DFT results

Calculations on a Mg-on-Sb substitution in Sb2O3 (Pccn, orthorhombic) with r2SCAN with HSE06 band edges (remark: further charges may be stable) yield a transition level ε(0/-) measured from the VBM of 0.38 eV and a transition level ε(0/-) measured down from the CBM of 2.81 eV.

With r2SCAN+rVV10 with HSE06 band edges, we obtain for an In monovacancy in In2AsP (I-42d, tetragonal) (in the growth that favours it most) (remark: further charges may be stable) a formation energy (charge +1, Fermi level at VBM) of 2.16 eV, a formation energy (charge 0, Fermi level at VBM) of 3.00 eV, a formation energy (charge -1, Fermi level at VBM) of 3.87 eV, a formation energy (charge -2, Fermi level at VBM) of 4.50 eV and a formation energy (charge -3, Fermi level at VBM) of 5.17 eV.

Calculations on a cubic NbC (100)/hexagonal YSi2 (10-10) stack with r2SCAN+rVV10 yield an ideal work of separation (W_sep) of 1.56 J/m2, a shortest nearest-neighbor distance across the interface of 1.87 Å and a Φ(NbC) − Φ(YSi2) of -0.909 eV.

With DFT-PBEsol, we obtain for a (1 1 0)-oriented surface of intermetallic Au3Cu (Pmmm, orthorhombic) (4.1 Å film) a mean density of states in a window of roughly ±0.2 eV centred on E_F of 0.344 states/eV per atom.